Computed values

| compound | space group | case | theory | remark | result |
|---|---|---|---|---|---|
| Ta3Hg | Pm-3n | - | GGA-PBEsol | doubtful | mean density of states in a window of roughly ±0.2 eV centred on E$_{F}$ 1.562 states/eV per atom |
| R3m NiS(11-20) on Pnma PtSi(100) | - | - | r2SCAN+rVV10 | - | work per unit area to separate the interface into two free surfaces 1.75 J m-2; shortest interatomic distance across the interface 2.15 Å; ΔΦ (NiS relative to PtSi) 0.52 eV |
| YNiRh | Imma | - | r2SCAN meta-GGA | - | density of states at the Fermi level 0.92 per eV per atom |
| beta-LiAl | - | - | r2SCAN + spin-orbit coupling | The undoped crystal's own electrons and holes change the coefficient by 10 μV/K or more up to 10²⁰ per cm³ at 300 K, up to 10²¹ at 600 K and up to 10²¹ at 900 K, and the second set's often at heavier doping and lower temperature too. Those values, of which some even have their sign reversed, hang on the overlap, and on giving electrons and holes the same relaxation time. r2SCAN can close a real gap. HSE06 gives these bands no gap | intrinsic carrier conc. (T = 300 K) 5.7e+20 per cm³; intrinsic carrier conc. (T = 600 K) 6.2e+20 per cm³; intrinsic carrier conc. (T = 900 K) 7.1e+20 per cm³ |
| Sn$_{2}$TaSe$_{4}$Te$_{2}$ | P3m1 | - | r2SCAN+D3(BJ) | without LO-TO splitting | maximum zone-center phonon frequency (no LO-TO splitting) 258 cm-1 |
| LaRh$_{2}$Cu$_{3}$ | P6/mmm | - | r2SCAN meta-GGA | - | shear modulus 37.2 GPa; E-modulus 102 GPa; Poisson's ratio ν 0.37; density 9.27 g/cm^3; bulk modulus of elasticity 134 GPa; universal anisotropic index 1.6 |
| Ca$_{2}$BiRhO$_{6}$ | P2$_{1}$/c | - | r2SCAN meta-GGA | - | main component V$_{zz}$ of the EFG tensor at Ca -2.84 ×10²¹ V/m²; Ca quadrupolar asymmetry parameter η$_{Q}$ 0.61; absolute value of the nuclear quadrupole coupling constant of calcium 2.80 MHz; frequency of the uppermost Ca NQR line 0.576 MHz; main component V$_{zz}$ of the EFG tensor at Bi -6.44 ×10²¹ V/m²; Bi quadrupolar asymmetry parameter η$_{Q}$ 0.42 |
| NiPdCuGa | F$\bar{4}$3m | - | r2SCAN meta-GGA | - | Ni 3d partial density of states at the Fermi level per eV per Ni atom 0.84; Pd 4d partial density of states at the Fermi level per eV per Pd atom 0.32; Cu 3d partial density of states at the Fermi level per eV per Cu atom 0.12; Ga 4s partial density of states at the Fermi level per eV per Ga atom 0.053; Ga 4p partial density of states at the Fermi level per eV per Ga atom 0.46 |
| La$_{2}$CoTiO$_{6}$ | P2$_{1}$/c | - | r2SCAN+U | - | volume per atom 12 A^3/atom |
| a-As$_{0.08}$P$_{0.1}$Te$_{0.16}$Se$_{0.66}$ | - | - | r2SCAN+rVV10 | a learned potential made the glass | density 4.414 g/cm^3; E-modulus 14.969 GPa; mean coordination number 2.230; average bond distance 2.426 Å; formation energy relative to the pure elements 0.049 eV per atom |
| Hf$_{2}$Si | I4/mcm | - | r2SCAN meta-GGA | - | volume per atom 19 A^3/atom |
| BaTe$_{2}$ | I4/mcm | - | r2SCAN + spin-orbit coupling | The undoped crystal's own electrons and holes change the coefficient by 10 μV/K or more up to 10¹⁸ per cm³ at 600 K and up to 10¹⁹ at 900 K, and the second set's often at heavier doping and lower temperature too. Those values hang on the gap, and on giving electrons and holes the same relaxation time. r2SCAN usually makes a gap too narrow. HSE06 gives these bands a gap of 1.06 eV | undoped conductivity σ along lattice vector a divided by scattering time τ at 600 K 0.014 ×10¹⁸ per Ω m s; undoped conductivity σ along lattice vector a divided by scattering time τ at 900 K 0.26 ×10¹⁸ per Ω m s; intrinsic c-axis conductivity normalised by the relaxation time τ at 600 K 0.0023 ×10¹⁸ per Ω m s; intrinsic c-axis conductivity normalised by the relaxation time τ at 900 K 0.037 ×10¹⁸ per Ω m s |
| HfZr2Ni4Ge4 | Immm | - | r2SCAN meta-GGA | - | interband ε$_{2}$ averaged over 800–2500 nm 32 |
| Ca$_{3}$Ga$_{3}$Si$_{2}$TaO$_{14}$ | P321 | - | HSE06 hybrid DFT | - | calculated largest gap near E$_{F}$ 5.863 eV; calculated energy separation between the highest filled and lowest empty states 5.863 eV |
| WPt$_{9}$Cu$_{2}$ | P4/mmm | - | r2SCAN meta-GGA | - | absorption cross section per particle volume (C$_{abs}$/V) for a small sphere immersed in water, 400 to 700 nm 10 μm²/μm³; absorption cross section per particle volume (C$_{abs}$/V) for a small sphere immersed in water, 700 to 1350 nm 2.5 μm²/μm³ |
| Tb$_{2}$OS$_{2}$ | P2$_{1}$/c | - | r2SCAN meta-GGA | - | average atomic basin volume of terbium from Bader analysis 15.3 Å3; average atomic basin volume of oxygen from Bader analysis 12.8 Å3; average atomic basin volume of sulfur from Bader analysis 27.1 Å3 |
| KLuTa$_{6}$Cl$_{18}$ | R3 | - | r2SCAN meta-GGA | - | tantalum 5d band centre (filled states only, valence band top at zero) -3.27 eV; per-atom electron population of the occupied Cl(3p) states 5.4; chlorine 3p band centre (filled states only, valence band top at zero) -4.67 eV |
| La$_{3}$GdO | Pm$\bar{3}$m | - | r2SCAN+rVV10 | - | bulk modulus B$_{0}$ 50 GPa |
| braunite (Mn$_{7}$SiO$_{12}$) | - | T = 600 K | r2SCAN+U | - | cubic-to-harmonic force ratio in percent at classical thermal displacements 20; percentage contribution of four-phonon processes to the scattering of heat-carrying phonons 17; percent of lattice heat conduction due to interband phonon tunneling 54 |
| Ti$_{5}$Sn$_{3}$ | P6$_{3}$/mcm | (11$\bar{2}$2) facet | r2SCAN meta-GGA | - | surface formation energy 1.6 J m-2 |
| Rb$_{2}$Ag$_{4}$S$_{3}$ | C2/m | S vacancy ($\mathrm{V_{S}}$), atomic position 4i: 0.03, 0, 0.77 | HSE06 hybrid DFT | further charges may be stable | ε(+2/0) − E$_{v}$ 0.52 eV; E$_{c}$ − ε(+2/0) 0.42 eV |
| Cu$_{7}$Ge$_{3}$ | C2/m | - | r2SCAN meta-GGA | - | ΔH$_{f}$ 0.1 eV per atom |
| Bi$_{2}$Te$_{2}$S/GaSe van der Waals heterostructure | - | - | HSE06 with r2SCAN's spin-orbit shift | - | calculated E$_{g}$(GaSe) 2.98 eV |
| K$_{2}$NiF$_{4}$ | I4/mmm | - | r2SCAN+U | - | root-mean-square displacement of K along one axis at 298 K 0.119 Å; root-mean-square displacement of Ni along one axis at 298 K 0.080 Å; root-mean-square displacement of F along one axis at 298 K 0.120 Å |